Simulation summary

Compound	Symmetry	Method	Reflectance (450 nm) [%]	Reflectance (550 nm) [%]	Reflectance (633 nm) [%]	Reflectance (650 nm) [%]
calcium nickel silicide CaNi2Si2	I4/mmm, #139	r2SCAN	37	41	51	53
Rh2InGa	P4/mmm	r2SCAN	49	45	48	50